With DFT (r2SCAN), we obtain for Ta$_{3}$Mo$_{2}$Fe intermetallic (P4/mmm, #123) an average volume of tantalum atoms by Bader partitioning of 15.3 Å3, an average volume of molybdenum atoms by Bader partitioning of 17.5 Å3 and an average volume of iron atoms by Bader partitioning of 14.8 Å3. With DFT (r2SCAN), we obtain for Na$_{2}$Sr$_{2}$Tl intermetallic (I4/mmm, #139) an average volume of sodium atoms by Bader partitioning of 30.9 Å3, an average volume of strontium atoms by Bader partitioning of 31.3 Å3 and an average volume of thallium atoms by Bader partitioning of 72.6 Å3. Calculations on the cesium copper bromide CsCu$_{2}$Br$_{3}$ (Cmcm, #63) with r2SCAN+rVV10 yield an average volume of cesium atoms by Bader partitioning of 37.5 Å3, an average volume of copper atoms by Bader partitioning of 14.0 Å3 and an average volume of bromine atoms by Bader partitioning of 33.9 Å3. With r2SCAN+rVV10, we obtain for Zn3In2S6 (P3m1) an average volume of zinc atoms by Bader partitioning of 13.2 Å3, an average volume of indium atoms by Bader partitioning of 16.7 Å3 and an average volume of sulfur atoms by Bader partitioning of 26.8 Å3. Calculations on TlGeSbSe$_{3}$ (P2$_{1}$/m, #11) with r2SCAN+rVV10 yield an average volume of thallium atoms by Bader partitioning of 30.2 Å3, an average volume of germanium atoms by Bader partitioning of 18.9 Å3, an average volume of antimony atoms by Bader partitioning of 21.2 Å3 and an average volume of selenium atoms by Bader partitioning of 31.5 Å3. With r2SCAN+rVV10, we obtain for the lead bismuth telluride Pb$_{4}$Bi$_{2}$Te$_{7}$ (R$\bar{3}$m, #166) an average volume of lead atoms by Bader partitioning of 27.4 Å3, an average volume of bismuth atoms by Bader partitioning of 27.9 Å3 and an average volume of tellurium atoms by Bader partitioning of 40.5 Å3. Calculations on C15H13N3O5 (P-1) with r2SCAN+rVV10 yield an average volume of carbon atoms by Bader partitioning of 9.3 Å3, an average volume of hydrogen atoms by Bader partitioning of 5.2 Å3, an average volume of oxygen atoms by Bader partitioning of 15.8 Å3 and an average volume of nitrogen atoms by Bader partitioning of 11.2 Å3. With DFT (r2SCAN), we obtain for Ca$_{2}$Pd$_{3}$Sn intermetallic (R$\bar{3}$m, #166) an average volume of calcium atoms by Bader partitioning of 14.1 Å3, an average volume of palladium atoms by Bader partitioning of 23.4 Å3 and an average volume of tin atoms by Bader partitioning of 23.1 Å3. Calculations on K3Ca2RuO6 (C2/m) with DFT (r2SCAN) yield an average volume of potassium atoms by Bader partitioning of 17.8 Å3, an average volume of calcium atoms by Bader partitioning of 11.7 Å3, an average volume of ruthenium atoms by Bader partitioning of 10.4 Å3 and an average volume of oxygen atoms by Bader partitioning of 14.7 Å3. Calculations on the lanthanum copper iron oxide La$_{2}$CuFeO$_{6}$ (R$\bar{3}$, #148) with r2SCAN+U yield an average volume of lanthanum atoms by Bader partitioning of 17.4 Å3, an average volume of copper atoms by Bader partitioning of 7.5 Å3, an average volume of iron atoms by Bader partitioning of 6.9 Å3 and an average volume of oxygen atoms by Bader partitioning of 11.5 Å3. Calculations on the hafnium ruthenium silicide HfRuSi (Ima2, #46) with DFT (r2SCAN) yield an average volume of hafnium atoms by Bader partitioning of 12.8 Å3, an average volume of ruthenium atoms by Bader partitioning of 18.2 Å3 and an average volume of silicon atoms by Bader partitioning of 15.4 Å3. Calculations on Gd7Rh3 (P63mc) with DFT (r2SCAN) yield an average volume of gadolinium atoms by Bader partitioning of 23.9 Å3 and an average volume of rhodium atoms by Bader partitioning of 32.1 Å3.